| formula | space group | method | result |
|---|---|---|---|
| YFeC2 | P4/nmm | DFT-PBEsol | unit-cell volume 89.16 Å³; number of atoms in the cell 8; volume per atom 11.15 Å³ |
| Co₃(AsO₄)₂ | No. 166 | r²SCAN+rVV10 | volume of the unit cell (hexagonal axes) 413.4 Å³; number of atoms in the cell 39 |
| spinel ZnGa₂O₄ | No. 227 | GFN1-xTB (tight binding) | unit cell volume 654.3 Å³; number of atoms in the cell 56 |
| KCu₂ClF₅ | No. 9 | r²SCAN+rVV10 | cell volume 568.4 Å³; number of formula units Z 4 |
| HfNbP₂ (hafnium niobium phosphide) | No. 187 | PET-MAD-S 1.6 (machine-learned potential) | unit cell volume (Z = 2) 137.0 Å³ |
| delta′-NbN | P63/mmc | DFT-PBEsol | cell volume 41.49 Å³; number of atoms in the cell 4 |
| B1 BaO | - | r²SCAN+rVV10 | volume of the conventional unit cell (8 atoms) 168.0 Å³ |
| Ga₇AlAs₇P | No. 160 | DFT-r2SCAN | cell volume V (hexagonal axes) 1077 Å³; number of formula units Z 3 |
| FePtPdNi | R3m | DFT-PBEsol | unit cell volume (hexagonal axes, Z = 3) 157.5 Å³; volume per atom 13.13 Å³ |
| SnSi₈C | No. 160 | DFT-r2SCAN | unit cell volume (hexagonal axes, 30 atoms) 582.8 Å³ |
| YCo2GeP | I4mm | DFT-r2SCAN | unit-cell volume 147.3 Å³; number of formula units Z 2; volume per atom 14.73 Å³ |
| Hf₂S (hafnium sulfide) | No. 194 | PET-OMat-S (machine-learned potential) | unit cell volume (Z = 2) 116.9 Å³ |